{"compound": "PtAgAu₁₄", "space_group": "No. 38", "method": "r2SCAN meta-GGA", "average QTAIM charge of Pt [e]": -0.18, "average QTAIM charge of Ag [e]": 0.31, "average QTAIM charge of Au [e]": -0.01}
{"compound": "V₄Ni₂Rh₃", "space_group": "No. 12", "method": "r2SCAN meta-GGA", "average QTAIM charge of V [e]": 1.00, "average QTAIM charge of Ni [e]": -0.48, "average QTAIM charge of Rh [e]": -1.01}
{"compound": "C₅H₅CuN₄", "space_group": "No. 29", "method": "r²SCAN+rVV10", "average QTAIM charge of Cu [e]": 0.78, "average QTAIM charge of C [e]": 0.69, "average QTAIM charge of N [e]": -1.36, "average QTAIM charge of H [e]": 0.24}
{"compound": "La3Rh2Si4", "space_group": "C2/m", "method": "r2SCAN meta-GGA", "average QTAIM charge of La [e]": 1.55, "average QTAIM charge of Rh [e]": -1.37, "average QTAIM charge of Si [e]": -0.47}
{"compound": "MnNi₄", "space_group": "No. 71", "method": "r2SCAN meta-GGA", "average QTAIM charge of Mn [e]": 0.60, "average QTAIM charge of Ni [e]": -0.15}